Calculated properties

Cu2La2As3O in P21/m, No. 11 was studied in HSE06, where its computed band gap equals 0.00 eV.
In2Ag in P63/mmc, No. 194 was studied in r2SCAN, where its computed band gap equals 0.00 eV. In experiments on In2Ag (C16, I4/mcm), the band gap is 0 eV (a metal, no gap).
Within PBEsol, B7NP3As3 in R3m is found to have a computed band gap of 0.00 eV.
Within r²SCAN+U, NdFe3(BO3)4 in R32 (remark: 4f levels left out) is found to have a computed band gap of 2.65 eV.